compound; symmetry; case; theory; remark; result
barium lead oxide (BaPbO2); Cc; -; r²SCAN+rVV10; -; magnetization M 0.00 μ_B/atom
BeO4PbSi; Cc; -; r2SCAN meta-GGA; -; ΔEf -2.55 eV per atom
FeGa3O6; Cm; -; r2SCAN meta-GGA; -; mean atomic volume 10.7 Å³/atom
cesium sodium copper iodide (CsNaCuI3); Cmcm; -; r²SCAN+rVV10; -; "lowest optic-mode frequency ω_opt,min 27 1/cm; highest Γ-point phonon frequency including LO–TO splitting 195 1/cm; in-phase vibration frequency of Cu and its periodic replicas 98 1/cm"
CMo2N2Ti; P63/mmc; -; r2SCAN meta-GGA; -; "theoretical density 7.77 g/cm3; E_hull (compound itself excluded from the hull) 97 meV per atom; crystal binding energy relative to isolated atoms 6.33 eV per atom; density of states at the Fermi level 0.44 per eV per atom"
ordered Si0.5Ge0.25Sn0.25; Fmm2; -; optB86b-vdW; doubtful: it includes the strain energy of another functional's geometry; ΔEf 0.20 eV per atom
RbPN2; R-3m; -; DFT (PBE); -; "theoretical density 5.11 g/cm3; E_hull (compound itself excluded from the hull) 767 meV per atom; crystal binding energy relative to isolated atoms 3.42 eV per atom"
Mn2O(PO4); C2/c; -; r²SCAN+U; -; calculated smallest direct gap 1.06 eV
magnesium-doped GaP with a dopant concentration of 10^15.6 cm⁻³, annealed at 475 °C after growth at 800 °C, an anion share of 0.5 and a hydrogen partial pressure of 10^−1 bar; -; -; r²SCAN; an upper limit; log₁₀ of the concentration of compensating charges in cm⁻³ 12
ZrGa2Al; Fm-3m; on the lattice of ZrCu2Al; SevenNet-l3i5 (machine-learned potential); -; "C11 123.1 GPa; C12 239.3 GPa; C44 8.38 GPa"
ordered HfSi0.75Ge0.25S; I-42m; -; DFT (PBEsol); -; incompressibility 147 GPa
hafnium oxysulfide; P4/nmm; -; r²SCAN+rVV10; -; "theoretical density 9.37 g/cm3; E_hull (compound itself excluded from the hull) 33 meV per atom; crystal binding energy relative to isolated atoms 7.03 eV per atom"